Simulation summary

Task: estimate the r2SCAN result for Zr3Co (Cmcm).
Answer: unit cell volume (16 atoms) 316.4 Å³ and volume per atom 19.78 Å³